Formula & Symmetry & System & Method & Remark & Result \\
\hline
MnLi3O4 & No. 31 & - & r2SCAN+U & - & slope of Eg versus pressure -8.8 meV/GPa; calculated band gap volume deformation potential 0.62 eV; calculated hydrostatic deformation potential of the lowest direct gap (dE/d ln V) 0.48 eV; d ln M/d ln V 0.11; bulk modulus 70.4 GPa \\
F-43m AlSb(100) on P-4m2 InGaSb2(001) [zincblende (100)], fit 4 & - & - & r2SCAN+rVV10 with HSE06 band edges & not checked against measurements & VBM of the film relative to the substrate -0.60 eV; CBM of the film relative to the substrate 0.84 eV \\
ZnAl3O5 & P63mc & - & DFT-r2SCAN & - & net spin moment 0.00 μB/atom \\
SrCaCuTe3 & Cmcm & - & r2SCAN+rVV10 & - & unscreened Drude plasma energy 2.00 eV; smallest eigenvalue of the unscreened plasma frequency tensor 1.24 eV; energy of the lowest plasmon mode 14.17 eV; percentage of solar radiation absorbed by an opaque slab 73 %; daylight transmittance of a 10 nm film 89 %; spectral width of the hyperbolic regime 0.00 eV \\
As2Se3 & No. 2 & arsenic-site aluminum (Al_As), most favourable growth environment for this defect, position 2i, (x, y, z) = (0.39, 0.69, 0.67) & r2SCAN+rVV10 with HSE06 band edges & further charges may be stable & formation energy at the VBM for charge state 0 1.41 eV; formation energy at the VBM for charge state -1 2.46 eV; formation energy at the VBM for charge state -2 3.96 eV \\
Ni7NbAs2 & No. 139 & - & DFT-r2SCAN & - & volume-normalized absorption cross section of a small nanosphere in water (400–700 nm) 13 μm²/μm³; volume-normalized absorption cross section of a small nanosphere in water (700–1350 nm) 3.4 μm²/μm³ \\
TaTi2P2 & No. 127 & - & DFT-r2SCAN & - & distance between the nearest titanium and phosphorus atoms 2.53 Å; distance between the nearest tantalum and phosphorus atoms 2.54 Å \\
HgAsP & No. 1 & - & DFT-r2SCAN & - & electron effective mass in a direction tilted 4 degrees from the c axis 0.16 mₑ; electron m* at 4° relative to [1−10] 0.45 mₑ; electron m* at 23° relative to [110] 1.5 mₑ \\